With SevenNet-l3i5 (machine-learned potential), we obtain for Pd₂FeMn (I4/mmm) (using the TiFePd₂ cell parameters) a Hill shear modulus of 38.58 GPa, a Young's modulus (Voigt–Reuss–Hill average) of 104.3 GPa, a second-order elastic constant C11 of 127.5 GPa, a second-order elastic constant C12 of 112.8 GPa, a second-order elastic constant C13 of 80.85 GPa and a second-order elastic constant C33 of 282.3 GPa.
Calculations on Al₃NiRu₄Ti₂ (P4mm) with PET-OMat-S (machine-learned potential) yield a Hill shear modulus of 97.76 GPa, a Young's modulus (Voigt–Reuss–Hill average) of 250.1 GPa, a second-order elastic constant C11 of 324.8 GPa, a second-order elastic constant C12 of 127.2 GPa, a second-order elastic constant C13 of 112.3 GPa and a second-order elastic constant C33 of 345.1 GPa.
Calculations on Na2SiMoN4 (I-4) (on the lattice of Na2GeMoN4) with r2SCAN yield a Hill shear modulus of 49.11 GPa, a Young's modulus (Voigt–Reuss–Hill average) of 119.1 GPa, a second-order elastic constant C11 of 137.8 GPa, a second-order elastic constant C12 of 14.25 GPa and a second-order elastic constant C13 of 51.40 GPa.
Calculations on VSrAsO₆ (P312) with PET-OMat-S (machine-learned potential) yield a Hill shear modulus of 53.78 GPa, a Young's modulus (Voigt–Reuss–Hill average) of 138.0 GPa, a second-order elastic constant C11 of 230.4 GPa, a second-order elastic constant C12 of 104.7 GPa, a second-order elastic constant C13 of 50.38 GPa and a second-order elastic constant C33 of 136.1 GPa.
Calculations on Mg₂GeSe₄ (I4̄2m) with PET-OMat-S (machine-learned potential) yield a Hill shear modulus of 11.45 GPa, a Young's modulus (Voigt–Reuss–Hill average) of 29.99 GPa, a second-order elastic constant C11 of 40.35 GPa, a second-order elastic constant C12 of 15.89 GPa, a second-order elastic constant C13 of 23.35 GPa and a second-order elastic constant C33 of 30.82 GPa.
Calculations on Cu₃ZnMg₂Sr₂Si₄ (Cm) with PET-OMat-S (machine-learned potential) yield a Hill shear modulus of 38.60 GPa, a Young's modulus (Voigt–Reuss–Hill average) of 96.68 GPa, a Poisson's ratio from the Hill-averaged bulk and shear moduli of 0.253, a longitudinal wave speed c_L in a polycrystal of 5.182 km/s, a speed of sound (shear waves, polycrystal) of 2.982 km/s and a Debye temperature from elastic constants of 370.2 K.
Calculations on LaTiN2 (R-3m) with PET-MAD-S 1.6 (machine-learned potential) yield a Hill shear modulus of 119.2 GPa, a Young's modulus (Voigt–Reuss–Hill average) of 292.6 GPa, a second-order elastic constant C11 of 297.0 GPa, a second-order elastic constant C12 of 81.73 GPa, a second-order elastic constant C13 of 120.0 GPa and a second-order elastic constant C33 of 403.5 GPa.